Sn2BeMgP4 (I-4) / r2SCAN+rVV10 / cell volume V (Z = 2): 353.9 Å³
CaMn2Ge2 (I4/mmm) / DFT-r2SCAN / cell volume V (Z = 2): 189.0 Å³
Ge5Si (P3m1) / Tersoff (force field) / cell volume V (6 atoms): 133.0 Å³ / volume per atom: 22.16 Å³
CaH2 (Fm-3m) / mBEEF / cell volume V: 168.6 Å³ / number of formula units Z: 4
CoVBaP2 (I-4m2) / DFT-r2SCAN (remark: doubtful) / cell volume V: 194.4 Å³ / number of atoms in the cell: 10 / volume per atom: 19.44 Å³
TaP (I41md) / Hartree-Fock+SOC / cell volume V: 131.1 Å³ / number of atoms in the cell: 8
Ba2WAlO6 (Fm-3m) / DFT (LDA) / cell volume V: 481.3 Å³ / number of atoms in the cell: 40
CaLa2ZrO6 (P21/c) / r2SCAN+D3(BJ)-ATM / cell volume V: 289.8 Å³ / number of formula units Z: 2
Ir2V2Ge9 (Imm2) / DFT-r2SCAN / cell volume V (52 atoms): 1041 Å³ / volume per atom: 20.01 Å³
SnFe2BaO6 (R3) / MACE-MPA-0 (machine-learned potential) / cell volume V (hexagonal axes): 389.9 Å³ / number of atoms in the cell: 30
MnAu3Al (P21/m) / DFT-r2SCAN / cell volume V (Z = 2): 164.1 Å³
cobalt (Fm-3m) / optB88-vdW / cell volume V (4 atoms): 43.01 Å³
GaNaSe2 (P-6m2) / revPBE+D3(BJ) (remark: doubtful: the cell isn't fully relaxed) / cell volume V: 210.0 Å³ / number of formula units Z: 2
CoBi3O7 (Ama2) / r2SCAN+U / cell volume V (44 atoms): 579.9 Å³
SnRhSr (P4/nmm) / DFT-r2SCAN / cell volume V (Z = 2): 155.5 Å³
SnAg4SiS2Te4 (Cm) / DFT-r2SCAN / cell volume V: 682.6 Å³ / number of atoms in the cell: 24 / volume per atom: 28.44 Å³
PtK2Se2 (Immm) / PET-MAD-S 1.6+D3(BJ) (machine-learned potential) / cell volume V: 263.2 Å³ / number of atoms in the cell: 10 / volume per atom: 26.32 Å³
hollandite TiO2 (I4/m) / DFT-r2SCAN / cell volume V: 308.8 Å³ / number of formula units Z: 8
orthorhombic perovskite barium metaplumbate / r2SCAN0 / cell volume V (20 atoms): 305.2 Å³
CsZr2Sb3O12 (R-3c) / DFT-r2SCAN / cell volume V (hexagonal axes): 1993 Å³ / number of atoms in the cell: 108
Ba3Te2O9 (P63/mmc) / DFT-r2SCAN / cell volume V: 429.8 Å³ / number of atoms in the cell: 28
Nb4VGa3 (I4/mcm) / MACE-MPA-0 (machine-learned potential) / cell volume V: 521.7 Å³ / number of formula units Z: 4
galenobismutite (Bi2PbS4) / HSE06+D3 / cell volume V: 665.0 Å³ / number of atoms in the cell: 28
wurtzite CdO (P63mc) / DFT-r2SCAN / cell volume V: 65.74 Å³ / number of formula units Z: 2